crystal; space group; theory; remark; total magnetic moment [μB/formula unit]
SrTeO3; C2/c; r2SCANh; -; 0.00
Zr4FePd; P4/mcc; r²SCAN; -; 0.00
tetragonal Sr2RuNbO6; P4/mmm, tetragonal; r²SCAN; -; 1.21
hexagonal Zr6Pb3C4; P-6m2, hexagonal; GGA-PBEsol; -; 0.00
rhombohedral Fe5Co3Pt2; R-3m, rhombohedral; RPBE; another spin order may be lower; 20.87
monoclinic Ba3SrSn3Si; C2/m, monoclinic; r²SCAN; -; 0.00
4H-PbI2; -; optB86b-vdW; -; 0.00
LaAcTe2; R-3m; r2SCAN+rVV10; -; 0.00
tetragonal BaLa2Ni6B6C3; I4/mmm, tetragonal; r²SCAN; -; 0.00
Mn4FeGa; C2/m; r²SCAN; -; 0.00
trigonal Cu2VAlO4; P-3m1, trigonal; HSE; another spin order may be lower; 2.0
orthorhombic Cs4RaU3O12; Fmm2, orthorhombic; r2SCAN+rVV10; -; 0.00